Calculated properties

When B27 TiSi is calculated with phonons alone in r2SCAN, at 300 K, the electron λ_mfp (300 K, r2SCAN, any SOC correction applied) is 16.0 nm and the phonon-limited electrical resistivity at 300 K (r2SCAN, including any spin-orbit correction) is 20.86 μΩ cm.

We ran phonons alone in r2SCAN, at 300 K on Heusler AlTiCu2 and found that its electron λ_mfp (300 K, r2SCAN, any SOC correction applied) is 7.6 nm and its phonon-limited electrical resistivity at 300 K (r2SCAN, including any spin-orbit correction) is 15.46 μΩ cm.

When Sc4Rh3Ir (I4/mmm) is calculated with the Boltzmann equation for a metal (on r2SCAN's electron-phonon coupling, with PBEsol's spin-orbit correction), the electron λ_mfp (300 K, r2SCAN, any SOC correction applied) is 36.2 nm, the resistivity due to electron-phonon scattering at 300 K is 6.89 μΩ cm, the electrical resistivity of a square nanowire 8 nm wide at 300 K (r2SCAN, with any SOC correction) is 32.7 μΩ cm, the Drude relaxation time at 300 K (r2SCAN, with any spin-orbit correction) is 55.7 fs, the maximum-to-minimum directional resistivity ratio from r2SCAN with any spin-orbit coupling correction is 1.07 and the r2SCAN electron-phonon resistivity at 300 K in the lowest-resistivity direction, including any SOC correction is 6.60 μΩ cm.